1. monoclinic Nb6C5 (C2/m): r2SCAN interband imaginary permittivity ε″ at 3 eV 14, interband imaginary permittivity ε″ at 5 eV 11
2. In₃Ag₈Sr₃ (Immm, No. 71): r2SCAN interband imaginary permittivity ε″ at 0.5 eV 92, interband imaginary permittivity ε″ at 0.75 eV 63, interband imaginary permittivity ε″ at 1 eV 45, interband imaginary permittivity ε″ at 1.25 eV 36, interband imaginary permittivity ε″ at 1.5 eV 21, interband imaginary permittivity ε″ at 2 eV 12
3. Pd₂NiB (Pmma, No. 51): r2SCAN interband imaginary permittivity ε″ at 0.5 eV 83, interband imaginary permittivity ε″ at 0.75 eV 66, interband imaginary permittivity ε″ at 1 eV 48, interband imaginary permittivity ε″ at 1.25 eV 38, interband imaginary permittivity ε″ at 1.5 eV 28, interband imaginary permittivity ε″ at 2 eV 20
4. BiSnLa (Cmcm, No. 63): r2SCAN+rVV10 interband imaginary permittivity ε″ at 3 eV 15, interband imaginary permittivity ε″ at 5 eV 8.8
5. Ni₇Y₃As₄ (C2/m, No. 12): r2SCAN interband imaginary permittivity ε″ at 0.5 eV 42, interband imaginary permittivity ε″ at 0.75 eV 33, interband imaginary permittivity ε″ at 1 eV 25, interband imaginary permittivity ε″ at 1.25 eV 19, interband imaginary permittivity ε″ at 1.5 eV 18, interband imaginary permittivity ε″ at 2 eV 17
6. Sn₃Sc₂ (Fdd2, No. 43): r2SCAN interband imaginary permittivity ε″ at 0.5 eV 76, interband imaginary permittivity ε″ at 0.75 eV 64, interband imaginary permittivity ε″ at 1 eV 57, interband imaginary permittivity ε″ at 1.25 eV 45, interband imaginary permittivity ε″ at 1.5 eV 34, interband imaginary permittivity ε″ at 2 eV 25
7. Ga₄Ni₃Y (P4/mmm, No. 123): r2SCAN interband imaginary permittivity ε″ at 3 eV 11, interband imaginary permittivity ε″ at 5 eV 5.6
8. FeMo₃ (Cmmm, No. 65): r2SCAN interband imaginary permittivity ε″ at 0.5 eV 99, interband imaginary permittivity ε″ at 0.75 eV 69, interband imaginary permittivity ε″ at 1 eV 54, interband imaginary permittivity ε″ at 1.25 eV 41, interband imaginary permittivity ε″ at 1.5 eV 37, interband imaginary permittivity ε″ at 2 eV 30